Calculated properties

compound & symmetry & method & result \\
\hline
LiHSeO3 & P212121 & r²SCAN shifted to the HSE06 gap & onset of direct absorption at 1 per μm 6.20 eV; calculated onset above band gap 0.27 eV; onset of direct absorption at 10 per μm 6.24 eV; direct absorption at 589 nm 0.00 per μm; efficiency of an ideal solar cell 0.5 μm thick by direct absorption 0.0 % \\
tetragonal LaOF & - & DFT (r2SCAN) & field gradient Vzz (La) 3.51 ×10²¹ V/m²; field gradient's asymmetry (La) 0.00; quadrupole coupling size (La) 17.5 MHz; highest NQR line (La) 3.74 MHz; field gradient Vzz (O) 0.147 ×10²¹ V/m²; field gradient's asymmetry (O) 0.01 \\
La$_{2}$InN$_{3}$ & C2/c & r²SCANh & calculated band gap 2.7 eV \\
CaZnNiF$_{6}$ & P4$_{2}$nm & r²SCAN+U & electron density of states mass 23 m_e; effective density of conduction states at 300 K 2.7e+21 per cm³; distance to the next conduction band of its spin 0.00 eV; hole mass 28 m_e; hole density of states mass 19 m_e; effective density of valence states at 300 K 2.1e+21 per cm³ \\